Simulation summary

1. NiAlS₂ (I2₁2₁2₁), T = 600 K: r2SCAN meta-GGA frequency at which the normalised accumulated lattice thermal conductivity reaches 50% 44 1/cm, frequency at which the normalised accumulated lattice thermal conductivity reaches 90% 118 1/cm
2. rhombohedral WS₂, T = 600 K: r2SCAN+rVV10 frequency at which the normalised accumulated lattice thermal conductivity reaches 50% 109 1/cm, frequency at which the normalised accumulated lattice thermal conductivity reaches 90% 142 1/cm
3. GeS₂ (Ibam), T = 300 K: r2SCAN+rVV10 frequency at which the normalised accumulated lattice thermal conductivity reaches 50% 101 1/cm, frequency at which the normalised accumulated lattice thermal conductivity reaches 90% 229 1/cm
4. Mg₂NbMoO₆ (R3), T = 600 K: r2SCAN+U frequency at which the normalised accumulated lattice thermal conductivity reaches 50% 79 1/cm, frequency at which the normalised accumulated lattice thermal conductivity reaches 90% 180 1/cm
5. ScInO₃ (P6₃/mmc), T = 300 K: r2SCAN meta-GGA frequency at which the normalised accumulated lattice thermal conductivity reaches 50% 97 1/cm, frequency at which the normalised accumulated lattice thermal conductivity reaches 90% 272 1/cm
6. LaPS (Pnma), T = 300 K: r2SCAN meta-GGA frequency at which the normalised accumulated lattice thermal conductivity reaches 50% 58 1/cm, frequency at which the normalised accumulated lattice thermal conductivity reaches 90% 139 1/cm
7. In₇Te₁₀ (R32), T = 600 K: r2SCAN+rVV10 frequency at which the normalised accumulated lattice thermal conductivity reaches 50% 12 1/cm, frequency at which the normalised accumulated lattice thermal conductivity reaches 90% 37 1/cm
8. BaGeTeO₆ (P3̄1c), T = 600 K: r2SCAN meta-GGA frequency at which the normalised accumulated lattice thermal conductivity reaches 50% 72 1/cm, frequency at which the normalised accumulated lattice thermal conductivity reaches 90% 294 1/cm
9. LaMg₃Sb₃ (R3̄), T = 300 K: r2SCAN+rVV10 frequency at which the normalised accumulated lattice thermal conductivity reaches 50% 34 1/cm, frequency at which the normalised accumulated lattice thermal conductivity reaches 90% 82 1/cm
10. ordered BaSe₀.₈S₀.₂ (Immm), T = 600 K: r2SCAN+rVV10 frequency at which the normalised accumulated lattice thermal conductivity reaches 50% 44 1/cm, frequency at which the normalised accumulated lattice thermal conductivity reaches 90% 89 1/cm
11. AgScSi₂O₆ (C2/c), T = 300 K: r2SCAN meta-GGA frequency at which the normalised accumulated lattice thermal conductivity reaches 50% 127 1/cm, frequency at which the normalised accumulated lattice thermal conductivity reaches 90% 463 1/cm
12. SrGaS₃ (P1̄), T = 300 K: r2SCAN meta-GGA frequency at which the normalised accumulated lattice thermal conductivity reaches 50% 36 1/cm, frequency at which the normalised accumulated lattice thermal conductivity reaches 90% 108 1/cm
13. ZnSnAs₂ (P4̄m2), T = 600 K: r2SCAN+rVV10 frequency at which the normalised accumulated lattice thermal conductivity reaches 50% 43 1/cm, frequency at which the normalised accumulated lattice thermal conductivity reaches 90% 97 1/cm
14. GaSbO₃ (R3̄), T = 300 K: r2SCAN+rVV10 frequency at which the normalised accumulated lattice thermal conductivity reaches 50% 44 1/cm, frequency at which the normalised accumulated lattice thermal conductivity reaches 90% 131 1/cm
15. Ba₇Pt(BO₃)₆ (R3̄), T = 300 K: r2SCAN meta-GGA frequency at which the normalised accumulated lattice thermal conductivity reaches 50% 38 1/cm, frequency at which the normalised accumulated lattice thermal conductivity reaches 90% 100 1/cm
16. Ba3PtS2 (Immm), at 600 K: r2SCAN+rVV10 frequency at which the normalised accumulated lattice thermal conductivity reaches 50% 36 1/cm, frequency at which the normalised accumulated lattice thermal conductivity reaches 90% 85 1/cm